crystal	space group	theory	V/N [Å3/atom]
Sr₆TeO₆F₆	R3̄	r²SCAN	16.1
Mg₄In₂AsPN₈	Pm	r²SCAN	12.3